orthorhombic Eu2I3Cl (No. 26) by r²SCAN+rVV10 -> cell volume 396.2 Å³, number of formula units Z 2, volume per atom 33.02 Å³
triclinic CsFeO3 (No. 2) by r²SCAN+U -> cell volume (Z = 4) 337.8 Å³
tetragonal FePt2Ni9 (No. 123) by EAM (force field) -> cell volume 135.3 Å³, number of formula units Z 1, volume per atom 11.27 Å³
tetragonal Y2NiAl4Si2 (No. 139) by PBEsol -> cell volume (Z = 2) 317.0 Å³
orthorhombic Bi3TaO7 (No. 20) by r²SCAN+rVV10 -> cell volume 647.2 Å³, number of atoms in the cell 44
trigonal Ga2BSb3 (No. 156) by LDA -> cell volume (Z = 1) 144.9 Å³
kappa-Fe3AlC by PBEsol -> cell volume 50.35 Å³, number of formula units Z 1
tetragonal RbCdClF2 (No. 99) by HSE06 -> cell volume (Z = 1) 117.3 Å³
trigonal ordered Ga2.5Al0.5BN4 (No. 156) by r²SCAN -> cell volume 159.5 Å³, number of atoms in the cell 16, volume per atom 9.968 Å³
Sb3Al5PAs7 (R3m) by MACE-MPA-0 (machine-learned potential) -> cell volume (hexagonal axes, 48 atoms) 1336 Å³
monoclinic Mg13Ir (No. 12) by r²SCAN -> cell volume 588.6 Å³, number of atoms in the cell 28, volume per atom 21.02 Å³
orthorhombic Y3Ag4Si4 (No. 71) by r²SCAN -> cell volume 423.1 Å³, number of atoms in the cell 22
rhombohedral Ge2SSe (No. 166) by LDA -> cell volume (hexagonal axes) 236.3 Å³, number of formula units Z 3, volume per atom 19.69 Å³
tetragonal NaBiS2 (No. 123) by PW91 -> cell volume 93.03 Å³, number of atoms in the cell 4
Ag5Au3Al6 (Amm2) by r²SCAN -> cell volume 458.4 Å³, number of atoms in the cell 28
monoclinic Sn2Se3 (No. 15) by PBEsol -> cell volume 517.2 Å³, number of atoms in the cell 20